DFT results

r²SCAN gives rhombohedral BiBaO3 (No. 148) (remark: has imaginary modes) a most negative vibrational frequency of the lattice of -24 1/cm, a maximum phonon wavenumber of 573 1/cm and a zone-center wavenumber νLO of the highest longitudinal mode of 526 1/cm.
r²SCAN predicts that the silver bismuth oxide AgBi3O6 (No. 10) (remark: has imaginary modes) has a most negative vibrational frequency of the lattice of -88 1/cm, a maximum phonon wavenumber of 596 1/cm and a zone-center wavenumber νLO of the highest longitudinal mode of 593 1/cm.
r²SCAN+U predicts that MnSb2O6Te (No. 15) (remark: has imaginary modes) has a most negative vibrational frequency of the lattice of -97 1/cm, a maximum phonon wavenumber of 695 1/cm and a zone-center wavenumber νLO of the highest longitudinal mode of 694 1/cm.
r²SCAN+rVV10 gives MgGe2Te3 (No. 71) (remark: has imaginary modes) a most negative vibrational frequency of the lattice of -82 1/cm, a maximum phonon wavenumber of 214 1/cm and a zone-center wavenumber νLO of the highest longitudinal mode of 214 1/cm.